According to r²SCAN, Ba3(VO)2(PO4)4 in P-1, triclinic has a C45 of 4.3 GPa, a C46 of -0.5 GPa and a C56 of 1.4 GPa.
At the r²SCAN+U level, MnGeO4 in Cmmm, orthorhombic shows a C11 of 566 GPa, a C12 of 17.1 GPa, a C13 of 125 GPa, a C22 of 495 GPa, a C23 of 194 GPa and a C33 of 550 GPa.
According to r²SCAN, BaSrCaSeO6 in F-43m, cubic has a C11 of 246 GPa, a C12 of 67.0 GPa and a C44 of 60.1 GPa.
At the r²SCAN level, Mg3Cu2 in P4/mbm, tetragonal shows a C11 of 111 GPa, a C12 of 40.0 GPa, a C13 of 51.0 GPa, a C33 of 79.4 GPa, a C44 of 58.0 GPa and a C66 of 38.9 GPa.
According to r²SCAN, MnPd2 in Pnma, orthorhombic has a C11 of 265 GPa, a C12 of 122 GPa, a C13 of 78.2 GPa, a C22 of 200 GPa, a C23 of 132 GPa and a C33 of 260 GPa.
According to r²SCAN, GdGaO3 in Pnma has a C11 of 282 GPa, a C12 of 146 GPa, a C13 of 143 GPa, a C22 of 300 GPa, a C23 of 145 GPa and a C33 of 320 GPa.
According to r²SCAN, YAg(SO4)2 in P2_1/m, monoclinic has a C46 of 6.6 GPa.
According to r²SCAN, Ca2CuSi2 in C2/m, monoclinic has a C46 of 6.4 GPa.